| Formula | Space group | Functional | Unit-cell volume [Å³] | Number of formula units Z | Volume per atom [Å³] |
|---|---|---|---|---|---|
| GaAlN2 | P3m1 | GGA-PBE | 134.6 | 3 | 11.22 |